| Compound | Theory | Work of separation W_sep [J/m²] | Shortest film–substrate distance [Å] | Work function difference (SrPd2 minus Ni) [eV] |
|---|---|---|---|---|
| Fd-3m SrPd2(100) on Fm-3m Ni(100) | r²SCAN+rVV10 | 2.93 | 2.46 | -1.21 |